{"formula": "Ag3TlO3", "sg": "P21/c, no. 14", "xc": "r²SCAN", "unit-cell volume [Å³]": 427.6, "number of atoms in the cell": 28, "volume per atom [Å³]": 15.27}
{"formula": "spinel mercury chromium selenide", "xc": "BLYP", "unit-cell volume (Z = 8) [Å³]": 1376}
{"formula": "V2RbCsH6", "sg": "P-6m2, no. 187", "xc": "HSE06", "unit-cell volume (10 atoms) [Å³]": 172.3}
{"formula": "GeSi4", "sg": "R-3m, no. 166", "xc": "GFN1-xTB (tight binding)", "unit-cell volume (hexagonal axes) [Å³]": 672.3, "number of formula units Z": 6}